Simulation summary

crystal  symmetry  theory  remark  result
cobalt carbonate (CoCO$_{3}$)  R$\bar{3}$c, rhombohedral  HSE  -  size of the largest magnetic moment inside any cobalt atomic sphere 2.66 Bohr magnetons
LiCu$_{5}$Br$_{12}$  C2/m, monoclinic  HSE  -  size of the largest magnetic moment inside any copper atomic sphere 0.56 Bohr magnetons; size of the largest magnetic moment inside any bromine atomic sphere 0.16 Bohr magnetons
Li$_{4}$NiMn$_{3}$(PO$_{4}$)$_{4}$  Pm, monoclinic  HSE  -  size of the largest magnetic moment inside any manganese atomic sphere 4.24 Bohr magnetons; size of the largest magnetic moment inside any nickel atomic sphere 1.74 Bohr magnetons
Ca$_{2}$CoNpO$_{6}$  P2$_{1}$/c, monoclinic  HSE  -  size of the largest magnetic moment inside any cobalt atomic sphere 2.60 Bohr magnetons; size of the largest magnetic moment inside any neptunium atomic sphere 1.13 Bohr magnetons
Ca$_{2}$TiTaO$_{6}$  C2/m, monoclinic  HSE  -  size of the largest magnetic moment inside any titanium atomic sphere 0.66 Bohr magnetons
K$_{2}$NbSi$_{6}$O$_{15}$  P$\bar{1}$, triclinic  HSE  -  size of the largest magnetic moment inside any niobium atomic sphere 0.49 Bohr magnetons
MgIn$_{2}$VO$_{6}$  P1, triclinic  HSE  -  size of the largest magnetic moment inside any vanadium atomic sphere 0.77 Bohr magnetons
BaInN  C2/m, monoclinic  HSE  -  size of the largest magnetic moment inside any nitrogen atomic sphere 0.20 Bohr magnetons
CsNiScF$_{6}$  Imma, orthorhombic  HSE  -  size of the largest magnetic moment inside any nickel atomic sphere 1.76 Bohr magnetons
TlCrGe2Cl8  P-3  HSE  -  size of the largest magnetic moment inside any chromium atomic sphere 2.74 Bohr magnetons
RbYScBr$_{6}$  P$\bar{3}$1c, trigonal  HSE  -  size of the largest magnetic moment inside any scandium atomic sphere 0.69 Bohr magnetons
CaBiCr2O6  Pmn21  HSE  -  size of the largest magnetic moment inside any chromium atomic sphere 2.31 Bohr magnetons; size of the largest magnetic moment inside any oxygen atomic sphere 0.11 Bohr magnetons
PaOS  P4/nmm, tetragonal  HSE  -  size of the largest magnetic moment inside any protactinium atomic sphere 0.75 Bohr magnetons
KTl2CuCl5  Ibam  HSE  -  size of the largest magnetic moment inside any copper atomic sphere 0.67 Bohr magnetons
U3O7F  Amm2  HSE  -  size of the largest magnetic moment inside any uranium atomic sphere 0.87 Bohr magnetons
Mg$_{30}$NiNbO$_{32}$  P4/mmm, tetragonal  HSE  -  size of the largest magnetic moment inside any nickel atomic sphere 1.71 Bohr magnetons; size of the largest magnetic moment inside any niobium atomic sphere 1.44 Bohr magnetons
HgCrBr$_{3}$  R$\bar{3}$, rhombohedral  HSE  -  size of the largest magnetic moment inside any chromium atomic sphere 2.94 Bohr magnetons
Cs$_{2}$Be$_{2}$F$_{7}$  C2/m, monoclinic  HSE  -  size of the largest magnetic moment inside any fluorine atomic sphere 0.23 Bohr magnetons
K$_{4}$Sc$_{3}$RuO$_{8}$  R$\bar{3}$m, rhombohedral  HSE  -  size of the largest magnetic moment inside any ruthenium atomic sphere 0.68 Bohr magnetons
Ag$_{5}$In$_{2}$F$_{12}$  C2/m, monoclinic  HSE  -  size of the largest magnetic moment inside any silver atomic sphere 0.52 Bohr magnetons
CsEr6CI12  R-3  HSE  4f moments left out  size of the largest magnetic moment inside any carbon atomic sphere 0.17 Bohr magnetons; size of the largest magnetic moment inside any erbium atomic sphere 0.14 Bohr magnetons
Tl3PdF6  I4/m  HSE  -  size of the largest magnetic moment inside any palladium atomic sphere 0.60 Bohr magnetons; size of the largest magnetic moment inside any fluorine atomic sphere 0.11 Bohr magnetons
La6TcBr10  P-1  HSE  -  size of the largest magnetic moment inside any technetium atomic sphere 0.26 Bohr magnetons; size of the largest magnetic moment inside any lanthanum atomic sphere 0.15 Bohr magnetons
CrSn$_{2}$V$_{3}$(PO$_{4}$)$_{6}$  P1, triclinic  HSE  -  size of the largest magnetic moment inside any chromium atomic sphere 2.41 Bohr magnetons; size of the largest magnetic moment inside any vanadium atomic sphere 1.54 Bohr magnetons